Calculated properties

* CuSiO$_{3}$ [No. 62], start: r²SCAN: spin-polarised G₀W₀@r²SCAN (with r²SCAN+U's spin-orbit coupling added) band gap by G0W0 from r2SCAN with spin-orbit coupling 3.30 eV, splitting of the conduction edge between the spins by G0W0 from r2SCAN with spin-orbit coupling 0.00 eV, margin from the conduction edge up to the lowest empty d level by G0W0 from r2SCAN with spin-orbit coupling 0.00 eV